Computed values

Formula  Space group  Case  Functional  Remark  Defect formation enthalpy ΔHf [eV]  observed
Rh3Pt5  C2  neutral Pt vacancy (next to 8 Pt and 4 Rh), 32-atom cell, Rh-rich  GGA-PBEsol  -  1.3  -
Sc4BBrCl4  C2/m, No. 12  neutral antisite boron on the chlorine sublattice (4-fold site), 30-atom supercell, referenced to the pure elements  GGA-PBEsol  -  5.3  -
Be2HgZn3Te6  Cm, No. 8  neutral tellurium vacancy (site 1 of 6), 36-atom supercell, referenced to the pure elements  r²SCAN+D3(BJ)  doubtful: it includes the strain energy of another functional's geometry  3.6  -
LiMoS2  P-1  neutral S vacancy (site 2 of 4), 32-atom cell, from the pure elements  GGA-PBEsol  -  3.9  -
Ti2VGe2  P4/mbm, No. 127  neutral antisite titanium on the germanium sublattice, 30-atom supercell, referenced to the pure elements  WC  doubtful: it includes the strain energy of another functional's geometry  2.8  -
Zr2TiNb3N6  P3m1, No. 156  neutral zirconium vacancy (site 2 of 2), 48-atom supercell, referenced to the pure elements  HSE  doubtful: it includes the strain energy of another functional's geometry  3.3  -
Zr2CuSi4  Cmcm, No. 63  neutral zirconium vacancy, 4c site (0, 0.05, 0.25), under Zr-rich conditions  r²SCAN  -  4.4  -
TiSn2  Fddd, No. 70  neutral titanium vacancy, in the titanium-rich limit, using a cell of 36 atoms  HSE  doubtful: it includes the strain energy of another functional's geometry  2.1  -
Sr2Hf7O16  R-3  neutral O vacancy, O-rich  r²SCAN  -  6.4  -
TaWSe3Te  P-6m2, No. 187  neutral tantalum vacancy, 36-atom supercell, referenced to the pure elements  PET-OMat-S (machine-learned potential)  doubtful: it includes the strain energy of another functional's geometry  2.4  -
NbSiSb  P4/nmm, No. 129  neutral niobium vacancy, in the niobium-rich limit  r²SCAN  -  3.0  -
MgCdZn5O7  R3m, No. 160  neutral antisite cadmium on the zinc sublattice (site 3 of 5), 42-atom supercell, referenced to the pure elements  BEEF-vdW  doubtful: it includes the strain energy of another functional's geometry  1.4  -
nickel metavanadate  C2/c, No. 15  neutral vanadium vacancy, in the vanadium-rich limit  r²SCAN+U  -  10.9  -
BaMg2AgGa  I4mm, No. 107  neutral barium vacancy, 25-atom supercell, referenced to the pure elements  r²SCAN  -  2.8  -
Hf7TiO16  P1, No. 1  neutral titanium vacancy, in the titanium-rich limit  r²SCAN  -  14.1  -
Au  R-3m  neutral Au vacancy, 27-atom cell, from the pure elements  SevenNet-l3i5 (machine-learned potential)  doubtful: it includes the strain energy of another functional's geometry  0.1  Au (Fm-3m): vacancy formation energy = 1 eV (approximate value)
HfZr12Zn3  P4/mmm, No. 123  neutral zirconium vacancy (site 2 of 5), 32-atom supercell, referenced to the pure elements  PET-OMAD-S (machine-learned potential)  -  1.8  -
Pb4S3Se  Fmm2, No. 42  neutral lead self-interstitial, 32-atom supercell, referenced to the pure elements  r²SCAN  doubtful: it includes the strain energy of another functional's geometry  3.2  -
Ca2FeSbO6  P21/c  neutral Fe vacancy, 40-atom cell, from the pure elements  r²SCAN  not the ground state  7.1  -
HfTi3P2  I4mm, No. 107  neutral phosphorus vacancy (next to 1 Hf and 8 Ti), 30-atom supercell, referenced to the pure elements  vdW-DF3-opt2  doubtful: it includes the strain energy of another functional's geometry  4.9  -
La2Au2Al  P4/mbm  neutral La vacancy, 30-atom cell, from the pure elements  GGA-PBEsol  -  2.9  -
Cu21W11Se4S40  P1, No. 1  neutral copper vacancy, in the copper-rich limit  r²SCAN  -  1.5  -
Co5B2P  I4/mcm  neutral Co vacancy, site 4c at 0 0 0, Co-rich  r²SCAN  -  0.2  -
TeSe2  C2, No. 5  neutral selenium vacancy, in the tellurium-rich limit, using a cell of 24 atoms  HSE06+D3(BJ)  doubtful: it includes the strain energy of another functional's geometry  1.6  -
RbInP  C2/m, No. 12  neutral fluorine interstitial, 36-atom supercell, referenced to the pure elements  HSE  doubtful: it includes the strain energy of another functional's geometry  -3.2  -
zirconium monosulfide  P4/nmm, No. 129  neutral zirconium vacancy, in the zirconium-rich limit  r²SCAN  -  0.6  -
Al3PO7  R3m, No. 160  neutral oxygen vacancy (2-fold site), 33-atom supercell, referenced to the pure elements  vdW-DF-C09  -  4.6  -
V2Ru3In  P4/mmm, No. 123  neutral ruthenium vacancy (4-fold site), 24-atom supercell, referenced to the pure elements  r²SCAN  doubtful: it includes the strain energy of another functional's geometry  1.1  -
Pb3CdSn2Te6  Pm  neutral Sn vacancy (site 2 of 2), 24-atom cell, from the pure elements  GGA-PBEsol  -  1.3  -
HfCrRuAl  F-43m, No. 216  neutral ruthenium vacancy, 32-atom supercell, referenced to the pure elements  LAK  doubtful: it includes the strain energy of another functional's geometry  3.2  -
Zr6ZnSb2  P31m, No. 157  neutral zirconium vacancy (11-fold site), 27-atom supercell, referenced to the pure elements  DFT-LDA  doubtful: it includes the strain energy of another functional's geometry  3.2  -
BaYCo2O5  P4/mmm, No. 123  neutral barium vacancy, 36-atom supercell, referenced to the pure elements  BEEF-vdW  doubtful: it includes the strain energy of another functional's geometry  5.2  -